[r²SCAN+rVV10] Ge₅OSe₄ (space group P-3): volume of the conventional unit cell = 1340 Å³, number of atoms in the cell = 60
[HSE06] HgTh2N2Se2 (space group P42/nmc): volume of the conventional unit cell = 309.0 Å³, number of atoms in the cell = 14
[mBEEF] CaSnF₆ (space group C2/m): volume of the conventional unit cell (Z = 2) = 305.0 Å³
[PBEsol] MgSc₂Se (space group R-3m): volume of the conventional unit cell (hexagonal axes, 12 atoms) = 268.0 Å³
[HSE06] CdCN₂ (cadmium carbodiimide) (space group R-3m): volume of the conventional unit cell (hexagonal axes, 12 atoms) = 161.1 Å³
[r2SCAN] YIn2(PO4)3 (space group Imma): volume of the conventional unit cell = 816.5 Å³, number of formula units Z = 4
[PET-MAD-S 1.6 (machine-learned potential)] SrAl4S7 (space group C2/c): volume of the conventional unit cell = 1170 Å³, number of atoms in the cell = 48, volume per atom = 24.38 Å³
[PET-OMat-S (machine-learned potential)] Pt7Ag (space group Fm-3m): volume of the conventional unit cell = 503.7 Å³, number of atoms in the cell = 32
[r2SCAN] LaNiIn₃ (space group I4mm): volume of the conventional unit cell (10 atoms) = 235.9 Å³, volume per atom = 23.59 Å³
[LDA] ordered GaSe₀.₅S₀.₅ (space group P3m1): volume of the conventional unit cell (8 atoms) = 175.7 Å³, volume per atom = 21.96 Å³
[PET-MAD-S 1.6 (machine-learned potential)] B1 strontium monoselenide: volume of the conventional unit cell (8 atoms) = 246.5 Å³
[MACE-MPA-0 (machine-learned potential)] AgBiCr₂O₈ (space group I-4): volume of the conventional unit cell = 318.1 Å³, number of atoms in the cell = 24
[HSE06] LiCd₂GaTe₄ (space group I-4): volume of the conventional unit cell = 518.4 Å³, number of formula units Z = 2, volume per atom = 32.40 Å³
[HSE06] Co7Ga3 (space group C2/m) (remark: doubtful): volume of the conventional unit cell (Z = 2) = 247.7 Å³
[r2SCAN] LaPd3Se4 (space group Pm-3n): volume of the conventional unit cell = 354.7 Å³, number of formula units Z = 2, volume per atom = 22.17 Å³
[PBEsol] Sc₂MnRh₃ (space group Cmmm): volume of the conventional unit cell (12 atoms) = 182.2 Å³
[r2SCAN] elpasolite K₂NaFeF₆: volume of the conventional unit cell = 569.2 Å³, number of atoms in the cell = 40
[PBE] HfMoC (space group P3m1): volume of the conventional unit cell = 42.71 Å³, number of atoms in the cell = 3, volume per atom = 14.24 Å³
[r2SCAN] LaNi₅B₂ (space group Immm): volume of the conventional unit cell = 186.7 Å³, number of formula units Z = 2, volume per atom = 11.67 Å³
[HSE06] Mg₄Sc₄ZnCu (space group Cmmm): volume of the conventional unit cell = 424.4 Å³, number of formula units Z = 2, volume per atom = 21.22 Å³
[r2SCAN] Ga2S2Te (space group I41md): volume of the conventional unit cell (20 atoms) = 521.2 Å³
[r2SCAN] Cr₂Ru₃Ir₃ (space group Fmmm) (remark: doubtful): volume of the conventional unit cell = 437.2 Å³, number of formula units Z = 4
[r2SCAN] Sr₂InIrO₆ (space group C2/m): volume of the conventional unit cell (Z = 2) = 262.6 Å³, volume per atom = 13.13 Å³
[PBEsol] Ca₂Ni₆Cu₃Ag (space group Imm2): volume of the conventional unit cell = 338.5 Å³, number of atoms in the cell = 24, volume per atom = 14.10 Å³
[BEEF-vdW] Au₇CdInGa₂ (space group C2) (remark: doubtful: it relaxed to a cell whose proportions differ from the given one's by over 8%): volume of the conventional unit cell (Z = 2) = 460.5 Å³, volume per atom = 20.93 Å³
[PET-OMat-S (machine-learned potential)] Pd₂LiBi (space group P4/mmm): volume of the conventional unit cell = 71.75 Å³, number of atoms in the cell = 4
[r²SCAN+rVV10] LiScIn₂Br₆ (space group P2₁/c): volume of the conventional unit cell (20 atoms) = 573.0 Å³
[r2SCAN] Fe₅As₂Te₂ (space group C2/m): volume of the conventional unit cell (Z = 2) = 319.9 Å³, volume per atom = 17.77 Å³
[r2SCAN] NaGdPd14S16 (space group C2): volume of the conventional unit cell (Z = 2) = 1146 Å³
[MACE-MPA-0 (machine-learned potential)] CaTiO₂S (space group P4/mmm): volume of the conventional unit cell (5 atoms) = 74.15 Å³, volume per atom = 14.83 Å³
[HSE12s] ScAuIn (space group P-62m): volume of the conventional unit cell (Z = 3) = 184.2 Å³
[r²SCAN+rVV10] Th₄SiAs₃ (space group P2/c): volume of the conventional unit cell (16 atoms) = 434.1 Å³, volume per atom = 27.13 Å³